Calculated properties

| Formula | Space group | Case | Functional | Zero phonon line (hole capture at charge 0) [eV] | Relaxation energy (hole capture at charge 0) [eV] | Mean phonon energy (hole capture at charge 0) [meV] | Lower bound on the Huang Rhys factor (hole capture at charge 0) | Classical barrier to nonradiative capture (hole capture at charge 0) [eV] | Emission peak if radiative (hole capture at charge 0) [eV] |
|---|---|---|---|---|---|---|---|---|---|
| Ag10Si3S11 | P-1 | Cr on Ag's site, site 2i at 0.01 0.27 0.31 | r²SCAN with HSE06 band edges | 1.25 | 0.26 | 33 | 7.8 | 0.94 | 0.99 |